Simulation summary

## rhombohedral YCdSn₃P₅ in R3m, no. 160
r2SCAN results
volume of the conventional unit cell (hexagonal axes): 644.4 Å³
number of atoms in the cell: 30

## GeSiS4 in I-4
PET-MAD-S 1.6 (machine-learned potential) results
conventional cell volume: 279.9 Å³
number of atoms in the cell: 12
volume per atom: 23.33 Å³

## CaCoNiSi2 in P42/mmc
PBEsol results
unit-cell volume (Z = 2): 146.5 Å³

## BeZnSnPbAs4 in I-4
PET-OMat-S (machine-learned potential) results
cell volume: 400.8 Å³
number of atoms in the cell: 16

## orthorhombic Nb₃VO₈ in Pmmm, no. 47
r2SCAN results
volume of the conventional unit cell (Z = 1): 138.3 Å³
volume per atom: 11.52 Å³

## triclinic NaErP₂S₆ in P1̄, no. 2
r2SCAN results
cell volume (Z = 2): 448.0 Å³

## hexagonal YTlSSe in P6̄m2, no. 187
PET-MAD-S 1.6 (machine-learned potential) results
unit cell volume (8 atoms): 221.5 Å³
volume per atom: 27.69 Å³

## Mg2AuGa3 in R-3m
r2SCAN results
unit cell volume (hexagonal axes, Z = 3): 325.8 Å³

## AlGa2PAs2 in I-4m2
LDA results
volume of the unit cell (12 atoms): 256.6 Å³

## monoclinic La₃NiIr in C2/m, no. 12
r2SCAN results
unit cell volume: 585.8 Å³
number of atoms in the cell: 20
volume per atom: 29.29 Å³

## tetragonal AgNdO₂ in I4₁/amd, no. 141
PBE results
unit cell volume: 255.6 Å³
number of formula units Z: 4

## monoclinic tantalum diarsenide (TaAs₂) in C2/m, no. 12
PBEsol results
unit cell volume (12 atoms): 212.4 Å³
volume per atom: 17.70 Å³

## hexagonal Ti₂Zn in P6₃/mmc, no. 194
HISS results
remark: doubtful: a missing or small moment may come from starting with too little spin, or none
volume of the conventional unit cell: 95.60 Å³
number of atoms in the cell: 6

## trigonal SiAs₄Te₇ in P3̄m1, no. 164
r2SCAN results
cell volume V: 341.8 Å³
number of atoms in the cell: 12

## LuRh3IrB4 in P21/m
r2SCAN results
volume of the unit cell: 207.7 Å³
number of formula units Z: 2

## orthorhombic LaIBr₂ in Cmc2₁, no. 36
r2SCAN+D3(BJ) results
cell volume (16 atoms): 554.7 Å³